* F₇PSn (P1), interstitial copper: r2SCAN+rVV10 with HSE06 band edges (remark: further charges may be stable) transition level above valence band (+3/+2) 0.52 eV, transition level below conduction band (+3/+2) 5.72 eV, transition level above valence band (+2/+1) 1.53 eV, transition level below conduction band (+2/+1) 4.72 eV, transition level above valence band (+1/-1) 4.28 eV, transition level below conduction band (+1/-1) 1.96 eV
* amorphous ZrO2, Yb on Zr's site, mean over sites: HSE06 hybrid DFT (remark: this method missed its lab check; a learned potential made the glass; often inside a band) vertical level above valence band (charge -1 to -2) 5.61 eV, vertical level below conduction band (charge -1 to -2) -0.40 eV